Computed values

Formula, Space group, Functional, Result
SbAsS3, No. 62, r2SCAN+rVV10, nearest neighbours (As–S) 2.26 Å; nearest neighbours (Sb–S) 2.51 Å
CoPd4Al5, P4/mmm, r2SCAN, nearest neighbours (Co–Al) 2.51 Å; nearest neighbours (Pd–Al) 2.62 Å
Ga3AlCl6, No. 36, r2SCAN+rVV10, nearest neighbours (Al–Cl) 2.13 Å; nearest neighbours (Ga–Cl) 2.61 Å
RbBa3TaO6, No. 167, r2SCAN, nearest neighbours (Ta–O) 2.02 Å; nearest neighbours (Rb–O) 2.73 Å; nearest neighbours (Ba–O) 2.75 Å